Calculated properties

| Crystal | Symmetry | Method | Remark | Result |
|---|---|---|---|---|
| tetragonal FeTiSnO6 | P42nm | r2SCAN+U+rVV10 | - | net magnetic moment 4.00 μB per formula unit |
| tetragonal Cr2SnO6 | P42/mnm | PBE | - | net moment per formula unit 4.00 μB |
| AgCuHgGeS4 | I-4 | r2SCAN+rVV10 | - | magnetic moment 0.00 μB/formula unit |
| monoclinic TiV2NbO8 | P2/m | LAK | another spin order may be lower | total spin moment per formula unit 3.0 μB |
| tetragonal Zn2SeS | P-4m2 | HSE06+D3 | - | magnetic moment 0.00 μB per formula unit |
| triclinic CuCoCl3I | P1 | r2SCAN | another spin order may be lower | net moment 4.00 μB/formula unit |
| rock-salt FeO | - | revPBE+D3 | in its own antiferromagnetic order | magnetic moment 0.00 μB/formula unit |
| monoclinic Ni2Si | C2/m | r2SCAN | - | total magnetic moment 0.00 μB per formula unit |
| Mn2FeSn3 | Cmmm | LDA | other calculations of this phase find no net moment | total spin moment per formula unit 5.40 μB |
| tetragonal PbFe2F8 | I422 | PBE+U | - | magnetic moment per formula unit 0.00 μB |
| orthorhombic FeCoSi | Pnma | LDA | - | net magnetic moment 0.70 μB/formula unit |
| orthorhombic WNbFe | Imma | r2SCAN | another spin order may be lower | net moment per formula unit 1.83 μB |
| trigonal HfZrOCl2 | P3m1 | optB86b-vdW | - | net magnetic moment 0.00 μB/formula unit |
| monoclinic RbScCr2O8 | C2/m | r2SCAN | - | total spin moment 0.00 μB per formula unit |
| KGaSn7 | P-43m | r2SCAN+rVV10 | - | magnetic moment per formula unit 0.00 μB |
| Zr5Pt3 | P63/mcm | r2SCAN | - | total spin moment 0.00 μB/formula unit |